DFT results

PET-OMat-S (machine-learned potential) run on Al4P3As (No. 38) finished: unit cell volume = 688.1 Å³, number of formula units Z = 4, volume per atom = 21.50 Å³
r2SCAN+rVV10 run on YAgSe2 (Pnma) finished: volume of the conventional unit cell (16 atoms) = 403.0 Å³, volume per atom = 25.19 Å³
r2SCANh run on LaScB6H24 (No. 163) finished: volume of the unit cell (Z = 2) = 666.2 Å³
r2SCAN run on LaNiIrAl5 (Imm2) finished: cell volume V = 285.0 Å³, number of atoms in the cell = 16
PBEsol run on B1 barium selenide finished: unit cell volume = 283.2 Å³, number of atoms in the cell = 8
PBEsol run on Al2Co2RhRuTi2 (No. 115) finished: cell volume V (8 atoms) = 102.8 Å³
r2SCANh run on AlHfAu2 (No. 225) finished: volume of the unit cell = 282.9 Å³, number of atoms in the cell = 16, volume per atom = 17.68 Å³
PET-MAD-S 1.6 (machine-learned potential) run on Ba2N2Br (No. 15) finished: cell volume V (20 atoms) = 505.9 Å³